crystal & space group & system & functional & result \\
\hline
Pd2PtAu & P4/mmm & - & optB86b-vdW & wavenumber of the lowest-lying optical phonon at the Brillouin zone centre (negative if imaginary) 73.20 cm⁻¹ \\
L21 Co₂FeGe & - & (110) in-plane biaxial strain of -2% & SOGGA & mean carrier speed at the Fermi energy 2.127 10⁵ m/s; DOS spin polarization near EF -67.82 %; maximum local spin moment 2.708 μ_B; E(ε) − E(0) 11.76 meV/atom; average in-plane stress (tensile positive) -8.363 GPa \\
Ag8Zn2Sn & P2/m & - & r²SCAN & formation energy 0.06 eV atom⁻¹ \\
tetragonal CuGeAs₂ & I4̄2d, #122 & - & r²SCAN & optical reflectivity R at 450 nm 34 %; optical reflectivity R at 550 nm 29 %; optical reflectivity R at 633 nm 28 %; optical reflectivity R at 650 nm 28 % \\